First-principles data

We ran r2SCAN on VCo5 (Cmmm) and found that its total spin moment per formula unit is 6.43 μB.
When Ba2FePtO6 (Fm-3m) is calculated with PBEsol, the total spin moment per formula unit is 5.25 μB.
When Cs4MgBi2 (Pbca) is calculated with r2SCAN, the total spin moment per formula unit is 0.00 μB.
We ran PBE on Co2InNi (Cmmm) (remark: another spin order may be lower) and found that its total spin moment per formula unit is 2.83 μB.
We ran r2SCAN on RbCrS (P4/nmm) and found that its total spin moment per formula unit is 0.00 μB.
We ran r2SCAN+rVV10 on BaPr3Cu4 (P3m1) (remark: 4f moments left out; the magnetic order is undecided) and found that its total spin moment per formula unit is 0.4 μB.
When CsReCl2F6 (P2_1/c) is calculated with r2SCAN, the total spin moment per formula unit is 2.0 μB.
We ran r2SCAN+rVV10 on VO2(OH) (Cc) and found that its total spin moment per formula unit is 0.00 μB.
When SrCuS2O6 (P-1) is calculated with r2SCAN, the total spin moment per formula unit is 0.00 μB.
We ran vdW-DF-cx on spinel mercury chromium selenide and found that its total spin moment per formula unit is 6.00 μB.
We ran HSE06 on ZrVNi2Ge4 (P4mm) (remark: another spin order may be lower) and found that its total spin moment per formula unit is 2.67 μB.
We ran r2SCAN+U on Fe4O5 (Cmcm) and found that its total spin moment per formula unit is 0.00 μB.